{"formula": "orthorhombic TiLaO3", "case": "Sr_La, 1 out of 8", "xc": "r2SCAN+SOC", "electronic density of states near the Fermi level (within about 0.4 eV) [states/eV per atom]": 0.444}
{"formula": "Cs3Cr2Br9", "sg": "P63/mmc", "xc": "r2SCAN+U+rVV10", "electron band mass [m0]": 3.60}
{"formula": "MgLa2Si2", "sg": "P4/mbm", "case": "temperature: 1200", "xc": "PET-MAD", "maximum minus minimum axial CTE (300–1200 K, uMLIP MD) [ppm/°C]": 12.6}
{"formula": "SmAsO4", "sg": "I41/a", "xc": "r2SCAN", "volume [A^3/atom]": 12.3}
{"formula": "F-43m AgI(110) on Pnma LaInO3(100)", "xc": "r2SCAN+rVV10 with HSE06 band edges", "band offset VBM(AgI) − VBM(LaInO3) [eV]": 1.43, "band offset CBM(AgI) − CBM(LaInO3) [eV]": -0.65}
{"formula": "mariinskite (Cr2BeO4)", "xc": "r2SCAN+U", "gravimetric heat capacity at constant volume (298 K) [kJ/(kg K)]": 0.635}
{"formula": "Mg4PdSn", "sg": "I422", "case": "on the lattice of Mg4PdAl", "xc": "revTPSS", "electronic density of states near the Fermi level (within about 0.2 eV) [states/eV per atom]": 0.407}
{"formula": "monoclinic Mo2BaTeO9", "xc": "r2SCAN", "E_above_hull [meV/atom]": 4, "cohesive energy of the solid [eV/atom]": 5.32, "mass per unit volume [g/cm3]": 5.41, "DFT+SOC formation energy [eV/atom]": -2.149}
{"formula": "NbTi2GeSi5", "sg": "C2", "xc": "PBEsol", "lowest zone-center optical phonon frequency (negative if imaginary) [1/cm]": 123.4, "dimensionless electron–phonon coupling λel-ph": 0.235, "electron mean free path at 300 K [nm]": 14.22}
{"formula": "Zr3NbAl2C2", "sg": "P3m1", "case": "+1% biaxial strain in the (0001) plane", "xc": "HSE06", "calculated VBM–CBM gap [eV]": 0.00}
{"formula": "AlSe", "sg": "P-6m2", "case": "temperature: 600 K", "xc": "r2SCAN+rVV10", "50% thermal conductivity accumulation frequency at 100 nm grain size [1/cm]": 81, "90% thermal conductivity accumulation frequency at 100 nm grain size [1/cm]": 120}
{"formula": "Rh5Mg", "sg": "R32", "case": "under 3 GPa pressure", "xc": "SCAN+rVV10", "volume [A^3/atom]": 13.6}
{"formula": "YFeGe", "sg": "I4/mmm", "xc": "r2SCAN", "Fermi-level DOS projected onto Y 4d orbitals (per eV per Y atom)": 0.55, "Fermi-level DOS projected onto Fe 3d orbitals (per eV per Fe atom)": 0.85, "Fermi-level DOS projected onto Ge 4s orbitals (per eV per Ge atom)": 0.008, "Fermi-level DOS projected onto Ge 4p orbitals (per eV per Ge atom)": 0.12}
{"formula": "AgCeF5", "sg": "C2/c", "xc": "r2SCAN", "fluorine 2p occupation number per atom": 5.5, "normalized first moment of the occupied F 2p projected density of states about the VBM [eV]": -3.88}
{"formula": "SrCuPb", "sg": "I41md", "xc": "HSEsol", "lowest zone-center optical phonon frequency (negative if imaginary) [1/cm]": 48.26}
{"formula": "Al18.2Si13.5Ba7O61.3 glass", "xc": "r2SCAN+rVV10", "remark": "a learned potential made the glass", "Cahill-Pohl minimum thermal conductivity at 300 K [W/m-K]": 0.94, "high-temperature k_min from the Cahill model [W/m-K]": 1.1, "P-wave velocity VP [km/s]": 5.34, "transverse sound velocity vt [km/s]": 2.98}
{"formula": "W2MnLa2Ba2O12", "sg": "R-3m", "xc": "r2SCAN+U and HSE06", "remark": "has imaginary modes", "ion-clamped dielectric constant": 4.54, "n": 2.13, "linear birefringence": 0.105, "below-gap reflectance": 0.131, "αe [Å³ per formula unit]": 33.4, "highest LO frequency of the IR-active modes [1/cm]": 851}
{"formula": "AgCu5Co4La2", "sg": "Cmmm", "xc": "r2SCAN", "formation energy [eV/atom]": -0.04}
{"formula": "ZnSeF", "sg": "C2", "case": "under biaxial strain of +1.6% in the (001) plane", "xc": "MACE-MPA-0+D3(BJ) (machine-learned potential)", "energy difference ΔE with respect to the unstrained lattice [meV/atom]": 1.635, "mean in-plane normal stress in the tension-positive convention [GPa]": 0.777}
{"formula": "Sr3CaHf4O12", "sg": "Pm", "case": "Hf on Ca's site", "xc": "r2SCAN with HSE06 band edges", "(+1/+2) thermodynamic transition level above the valence band edge [eV]": 5.20, "(+1/+2) thermodynamic transition level below the conduction band edge [eV]": 0.71, "(-1/0) thermodynamic transition level above the valence band edge [eV]": 5.61, "(-2/-1) thermodynamic transition level above the valence band edge [eV]": 5.82}
{"formula": "Pt6LaB2", "sg": "P6/mmm", "xc": "Eliashberg theory (on r2SCAN's linear response, with PBEsol's spin-orbit correction)", "electronic heat capacity coefficient calculated with r2SCAN, after any correction for spin-orbit interaction [mJ/(mol K²)]": 8.18, "anisotropic Eliashberg Tc (r2SCAN, with any spin-orbit correction) [K]": 0.0, "r2SCAN e-ph coupling parameter λ (incl. SOC correction, if any)": 0.23, "isotropic Eliashberg Tc (r2SCAN, SOC-corrected where applicable) [K]": 0.0, "λep⟨(ħω)²⟩ [meV²]": 170.4, "Allen-Dynes logarithmic average frequency ωln (r2SCAN, any SOC correction included) [meV]": 13.0}
{"formula": "K2(N3)Br", "sg": "P4/mbm", "xc": "r2SCAN", "volume [A^3/atom]": 21.4}
{"formula": "Ni2LaP4", "sg": "I4/mmm", "xc": "r2SCAN", "mean net atomic charge of La from Bader analysis [e]": 1.73, "mean net atomic charge of Ni from Bader analysis [e]": -0.01, "mean net atomic charge of P from Bader analysis [e]": -0.43}
{"formula": "SrSnTeO6", "sg": "P312", "case": "temperature: 300", "xc": "Boltzmann equation in PET-MAD, on a structure that the potential relaxed and DFT didn't", "off-diagonal share of the lattice thermal conductivity at 300 K in an MLIP-based BTE calculation [%]": 2.00, "τ_4ph⁻¹/τ_tot⁻¹ for heat-carrying phonons at T = 300 K (machine-learned potential, Boltzmann equation) [%]": 5.0, "Λ at κ_cum/κL = 0.5 (MLP-based phonon BTE, 300 K) [nm]": 45.6, "300 K lattice thermal conductivity (LTC) along a from the Peierls–Boltzmann equation using a machine-learned potential [W/m-K]": 10.89, "κ_lat along the b axis at 300 K from the phonon Boltzmann equation with a machine-learned potential [W/m-K]": 10.89, "c-axis phonon thermal conductivity κph at T = 300 K (Boltzmann transport equation, MLFF) [W/m-K]": 4.69}
{"formula": "c-BN (110)/AuIn2 interface", "xc": "r2SCAN with HSE06 band edges", "remark": "this method failed its lab check", "Schottky barrier height for electrons [eV]": 2.03, "Schottky barrier height for holes [eV]": 3.76}
{"formula": "Mg2Ru5GaB2", "sg": "Pmc21", "xc": "r2SCAN", "Fermi-level DOS projected onto Ru 4d orbitals (per eV per Ru atom)": 1.16, "Fermi-level DOS projected onto Ga 4s orbitals (per eV per Ga atom)": 0.013, "Fermi-level DOS projected onto Ga 4p orbitals (per eV per Ga atom)": 0.21, "Fermi-level DOS projected onto B 2p orbitals (per eV per B atom)": 0.14}
{"formula": "NaKSe", "sg": "Pnma", "xc": "r2SCAN + spin-orbit coupling", "spin splitting of the valence band [meV]": 0.00, "linear-in-k valence-band spin-splitting parameter [eV Å]": 0.00, "spin-orbit-induced spin splitting in the conduction band [meV]": 0.00, "SOC-induced spin-splitting parameter α (conduction band) [eV Å]": 0.00}
{"formula": "ZrAl2Ga", "sg": "I4/mmm", "xc": "PET-OMAD-S (machine-learned potential)", "single-crystal elastic constant C44 [GPa]": 75.98, "ν_VRH": 0.201, "speed of sound (longitudinal, polycrystalline) [km/s]": 6.203, "speed of sound (shear waves, polycrystal) [km/s]": 3.796, "elastic-constant Debye temperature TD [K]": 483.3}
{"formula": "Ta2CdBa3O9", "sg": "P-3m1", "xc": "r2SCAN", "oxygen 2p occupation number per atom": 5.1, "normalized first moment of the occupied O 2p projected density of states about the VBM [eV]": -1.80}
{"formula": "Pd3P2Se6S2", "sg": "P-3m1", "xc": "r2SCAN and r2SCAN+rVV10", "εs": 8.0}
{"formula": "Li2PtCl6", "sg": "Fm-3m", "xc": "PBEsol", "formation energy [eV/atom]": -0.97}
{"formula": "RuNaF5", "sg": "C2/c", "xc": "r2SCAN", "mean net atomic charge of Na from Bader analysis [e]": 0.92, "mean net atomic charge of Ru from Bader analysis [e]": 2.22, "mean net atomic charge of F from Bader analysis [e]": -0.63}